Calculated properties

[r2SCAN] tetragonal Ba2Eu2Cu2Ti2O11 (No. 123): total magnetic moment per atom = 0.00 μB per atom
[PBEsol] rhombohedral TlCrF6 (No. 148), -0.75% biaxial strain in the (0001) plane: total magnetic moment per atom = 0.38 μB per atom
[r2SCAN] monoclinic Sr4GeSb (No. 15): total magnetic moment per atom = 0.05 μB per atom
[PBEsol] cubic ScWRu2 (No. 225): total magnetic moment per atom = 0.00 μB per atom
[HSE06] tetragonal Ni8Zn (No. 139), +1% uniaxial strain along [110]: total magnetic moment per atom = 0.61 μB per atom
[PBEsol+SOC] tetragonal Fe2Co4AlGaC2 (No. 139): total magnetic moment per atom = 0.21 μB per atom
[r2SCAN] tetragonal ScZr2Sb (No. 131) (remark: the magnetic order is undecided): total magnetic moment per atom = 0.01 μB per atom
[r2SCAN+U] dwornikite (NiSO4·H2O): total magnetic moment per atom = 0.00 μB per atom
[r2SCAN] monoclinic La3SnO3 (No. 12): total magnetic moment per atom = 0.06 μB per atom
[r2SCAN] SrEuHg4Sn4 (P4mm): total magnetic moment per atom = 0.70 μB per atom
[r2SCAN+rVV10] triclinic C26H32N4NiO4P2S4 (No. 2): total magnetic moment per atom = 0.03 μB per atom
[r2SCAN] tetragonal GaMoSbO6 (No. 102): total magnetic moment per atom = 0.00 μB per atom
[r2SCAN+rVV10] monoclinic Tl2PdAs4Se6S2 (No. 12): total magnetic moment per atom = 0.00 μB per atom
[r2SCAN] trigonal Ba3BiSc2O9 (No. 164): total magnetic moment per atom = 0.07 μB per atom
[r2SCANh] orthorhombic Mn2Ti3SnO12 (No. 35): total magnetic moment per atom = 0.00 μB per atom
[r2SCAN] Ba6Hf4Nb4O19 (I4/mmm): total magnetic moment per atom = 0.00 μB per atom